Simulation summary

MoTeSe on PtSe2 / r²SCAN+rVV10 with HSE06 band edges / conduction band offset ΔEc (positive if lower in PtSe₂) -0.086 eV
WSTe on HfNBr / r²SCAN+rVV10 with HSE06 band edges / conduction band offset ΔEc (positive if lower in HfNBr) 1.102 eV
vertical PdS₂/WS₂ heterostructure of monolayers / r²SCAN+rVV10 with HSE06 band edges / conduction band offset ΔEc (positive if lower in WS₂) -0.190 eV
vertical GaSe/Sb₂Te₂Se heterostructure of monolayers / r²SCAN+rVV10 with HSE06 band edges / conduction band offset ΔEc (positive if lower in Sb₂Te₂Se) 1.060 eV
MoS2 on MoTe2 / r²SCAN+rVV10 with HSE06 band edges / conduction band offset ΔEc (positive if lower in MoTe₂) -0.390 eV
MoTeS on PtTeS / r²SCAN+rVV10 with HSE06 band edges / conduction band offset ΔEc (positive if lower in PtTeS) 0.432 eV